HgSbO₃ in P3̄1m was studied in HSE, where its unit cell volume equals 183.4 Å³, its number of atoms in the cell equals 10 and its volume per atom equals 18.34 Å³. Ti₂TaAl₅ in P4/mmm was studied in GGA-PBEsol, where its volume of the unit cell (Z = 1) equals 126.0 Å³. Kr (krypton) in Im3̄m was studied in PBEsol+D3(BJ), where its conventional cell volume (2 atoms) equals 93.90 Å³ and its volume per atom equals 46.95 Å³. Within r²SCAN, LaMnAl₁₁ in C2/m is found to have a volume of the unit cell of 447.2 Å³ and a number of formula units Z of 2. Within HISS, LaAgO in P4/nmm is found to have a unit cell volume of 130.8 Å³ and a number of formula units Z of 2. GaAl₂N₃ in I4/mmm was studied in PET-OMat-S (machine-learned potential), where its conventional cell volume (12 atoms) equals 106.3 Å³. Ca(O₂)₂ (calcium superoxide) in P4/mmm was studied in r²SCAN, where its volume of the conventional unit cell equals 66.30 Å³ and its number of formula units Z equals 1. Co₇Al₃ in C2/m was studied in r²SCAN, where its cell volume equals 228.4 Å³ and its number of atoms in the cell equals 20. Within r²SCAN, Ta₂VN₅ in Pm is found to have a unit cell volume of 861.6 Å³ and a number of formula units Z of 10. rock-salt TiN in Fm-3m was studied in GFN1-xTB (tight binding), where its conventional cell volume (Z = 4) equals 73.50 Å³. Hf₄Ru₅In in R3̄m was studied in r²SCAN, where its conventional cell volume (hexagonal axes, Z = 3) equals 500.7 Å³. Within GGA-PBEsol, Ba₂TaRuO₆ in P4/mmm is found to have a cell volume of 131.1 Å³ and a number of formula units Z of 1. Within r²SCAN, V₄MnRh₅ in P4/mmm is found to have a unit cell volume of 136.9 Å³, a number of formula units Z of 1 and a volume per atom of 13.69 Å³. Cu₃SbTe₃S in Cm was studied in PET-OMat-S (machine-learned potential), where its unit cell volume equals 417.4 Å³, its number of formula units Z equals 2 and its volume per atom equals 26.09 Å³. LaZnPTe in R-3m was studied in rev-vdW-DF2, where its unit-cell volume (hexagonal axes) equals 660.5 Å³ and its number of atoms in the cell equals 24. YV₆Sn₆ in P6/mmm was studied in r²SCAN, where its cell volume equals 239.5 Å³ and its number of formula units Z equals 1.